First-principles data

## PrTa3O9 in P21/m
r²SCAN results
avg. Bader vol. (Pr): 16.8 Å^3
avg. Bader vol. (Ta): 9.1 Å^3
avg. Bader vol. (O): 13.9 Å^3

## monoclinic La6SbAs2S3 in C2/m
r²SCAN+rVV10 results
avg. Bader vol. (La): 23.1 Å^3
avg. Bader vol. (Sb): 40.1 Å^3
avg. Bader vol. (As): 34.8 Å^3
avg. Bader vol. (S): 29.9 Å^3

## monoclinic Zr3Cu4Zn4 in C2/m
r²SCAN results
avg. Bader vol. (Zr): 15.0 Å^3
avg. Bader vol. (Cu): 15.3 Å^3
avg. Bader vol. (Zn): 16.2 Å^3

## orthorhombic Y6IrS4 in Cmcm
r²SCAN results
avg. Bader vol. (Y): 16.8 Å^3
avg. Bader vol. (Ir): 41.1 Å^3
avg. Bader vol. (S): 27.0 Å^3

## triclinic Li8Mn2Pa2O11 in P1
r²SCAN+U results
avg. Bader vol. (Li): 3.1 Å^3
avg. Bader vol. (Mn): 10.2 Å^3
avg. Bader vol. (Pa): 15.8 Å^3
avg. Bader vol. (O): 15.9 Å^3

## rhombohedral La2Pt6ZnB in R-3m
r²SCAN results
avg. Bader vol. (La): 20.2 Å^3
avg. Bader vol. (Pt): 21.1 Å^3
avg. Bader vol. (Zn): 12.2 Å^3
avg. Bader vol. (B): 5.4 Å^3

## hexagonal TiCoGa in P-62m
r²SCAN results
avg. Bader vol. (Ti): 10.1 Å^3
avg. Bader vol. (Co): 15.3 Å^3
avg. Bader vol. (Ga): 14.9 Å^3

## Mg3IrPt2In3 in P-62m
r²SCAN results
avg. Bader vol. (Mg): 6.1 Å^3
avg. Bader vol. (Ir): 26.4 Å^3
avg. Bader vol. (Pt): 30.4 Å^3
avg. Bader vol. (In): 20.2 Å^3

## monoclinic K2PbCdF6 in P21/c
r²SCAN results
avg. Bader vol. (K): 19.8 Å^3
avg. Bader vol. (Pb): 21.7 Å^3
avg. Bader vol. (Cd): 14.5 Å^3
avg. Bader vol. (F): 17.0 Å^3

## dhcp Al in P63/mmc
r²SCAN results
avg. Bader vol. (Al): 16.0 Å^3

## SrRhSb in P21/c
r²SCAN+rVV10 results
avg. Bader vol. (Sr): 20.1 Å^3
avg. Bader vol. (Rh): 25.9 Å^3
avg. Bader vol. (Sb): 30.9 Å^3

## Ni3Te2 in R32
r²SCAN results
avg. Bader vol. (Ni): 13.2 Å^3
avg. Bader vol. (Te): 24.2 Å^3

## Rb2Cu2ScS4 in C2/m
r²SCAN results
avg. Bader vol. (Rb): 25.9 Å^3
avg. Bader vol. (Cu): 12.5 Å^3
avg. Bader vol. (Sc): 10.2 Å^3
avg. Bader vol. (S): 27.7 Å^3

## trigonal AcNiSbH in P3m1
r²SCAN results
avg. Bader vol. (Ac): 24.7 Å^3
avg. Bader vol. (Ni): 16.2 Å^3
avg. Bader vol. (Sb): 31.5 Å^3
avg. Bader vol. (H): 6.9 Å^3

## monoclinic La3Pd4Ag2 in C2/m
r²SCAN results
avg. Bader vol. (La): 22.7 Å^3
avg. Bader vol. (Pd): 23.0 Å^3
avg. Bader vol. (Ag): 22.3 Å^3

## orthorhombic TiNiAu2 in Pmmn
r²SCAN results
avg. Bader vol. (Ti): 9.6 Å^3
avg. Bader vol. (Ni): 12.7 Å^3
avg. Bader vol. (Au): 19.0 Å^3